{"compound": "Cs4AgAu3", "space_group": "Pmm2", "method": "DFT-r2SCAN", "volume of the conventional unit cell (8 atoms) [Å³]": 328.3}